SnSi2O6 (C222), on the lattice of Si2GeO6 by SCAN => effective mass of electrons 0.62 m_e
In3Ga4P6As (Cm), -2.25% biaxial strain in the (100) plane by PBEsol => effective mass of electrons 0.08 m_e
Ba2SrAs4 (Fdd2) by r2SCAN+rVV10 => effective mass of electrons 0.52 m_e
Mg2Zn2Se3Te (Cm) by r²SCAN => effective mass of electrons 0.17 m_e
K2MgSnSe4 (I-42m) by r2SCAN+rVV10 => effective mass of electrons 0.45 m_e
SrPtSeO6 (P312) by LDA => effective mass of electrons 1.53 m_e
CdHgZn3Te5 (Imm2) by r²SCAN => effective mass of electrons 0.08 m_e
Na2HOBr (P2_1/m) by mTASK => effective mass of electrons 0.45 m_e
YbTaO4 (ytterbium orthotantalate) (P2/c) by r²SCAN => effective mass of electrons 39.00 m_e
CaCr(PO4)2 (C2/m) by r2SCAN+U => effective mass of electrons 1.40 m_e
FeAlO2Cl2 (Pmm2) by r2SCAN+U+rVV10 => effective mass of electrons 2.70 m_e
ScInN2 (R3m) by LDA => effective mass of electrons 0.19 m_e
LaAlCO (R-3m) by LDA => effective mass of electrons 0.34 m_e
CsNaBi2Ti4O12 (Amm2), -1.5% biaxial strain in the (001) plane, other dimensions held by PBEsol => effective mass of electrons 0.50 m_e
C6H18AsCl2NSi2 (P-1) by r2SCAN+rVV10 => effective mass of electrons 3.70 m_e
Fr3PbHg2F9 (P-3m1) by r²SCAN => effective mass of electrons 0.47 m_e